Computed values

PET-MAD-S 1.6+D3(BJ) (machine-learned potential) predicts that In2Ga2SSe3 [P3m1] (-2% biaxial strain in the (0001) plane) has a lowest optical phonon at the zone centre (negative if imaginary) of 16.40 cm⁻¹.
DFT (PBE) gives Sc4AlN5 [C2/m] a lowest optical phonon at the zone centre (negative if imaginary) of 190.1 cm⁻¹.
SevenNet-l3i5 (machine-learned potential) predicts that Ru2RhPt [I4/mmm] has a lowest optical phonon at the zone centre (negative if imaginary) of 103.7 cm⁻¹.
DFT (PBEsol) gives NaPCO [R3m, No. 160] a lowest optical phonon at the zone centre (negative if imaginary) of 47.36 cm⁻¹, a mean electronic relative permittivity of 2.997, a long-wavelength refractive index (mean over directions) of 1.731 and a birefringence (extraordinary less ordinary index) of 0.340.